Computed values

crystal & symmetry & system & theory & result \\
\hline
Co7NiSi16(100) surface & Fm-3m, no. 225 & outermost layer Co3Ni, subsurface 8 Si & r2SCAN & work function Φ 3.90 eV \\
RbNpSn2Br8 & P2/m, no. 10 & - & r2SCAN+U & atomic volume 38.1 A^3/atom \\
HfV2C2 & Immm, no. 71 & - & SevenNet-l3i5 (machine-learned potential) & arithmetic mean of the Voigt and Reuss shear moduli 94.29 GPa; aggregate Young's modulus Y (VRH) 247.1 GPa; ν (Hill average) 0.310; polycrystalline longitudinal sound velocity 6.416 km/s; speed of sound (shear waves, polycrystal) 3.364 km/s; θ_D^el 487.5 K \\
Sr3Ni2O5 & Immm & - & r2SCAN+U & B/G 1.61; longitudinal wave velocity 6.30 km/s; transverse sound velocity 3.68 km/s; mean acoustic wave velocity 4.08 km/s; Debye temperature T_D 509 K; minimum lattice thermal conductivity 1.3 W m⁻¹ K⁻¹ \\
La3Nb2N6 & I4/mmm, no. 139 & - & r2SCAN & lightness in the CIE L*a*b* color space 62; CIELAB a* -6; b* (CIELAB color) -1; CIELAB chroma 7 \\
Sn5W8O22 & P6_3/m, no. 176 & C substituting for O (C_{O}), Wyckoff position 12i (0.13, 0.72, 0.0), at the chemical potential limit that most favours the defect & r2SCAN with HSE06 band edges & E_form at the VBM (q = -2) 6.27 eV \\
CuMnAs(100) grown on hexagonal Co(0001) & - & - & r2SCAN+rVV10 & ideal work of separation 2.92 J m⁻²; smallest cross-interface atomic separation 2.37 Å; contact potential difference Φ(film) − Φ(substrate) -0.765 eV \\
MoBr6 & R-3, no. 148 & under an applied pressure of 2 GPa & LDA & lowest q = 0 optical phonon frequency ν_opt (minus sign if imaginary) 61.73 cm-1 \\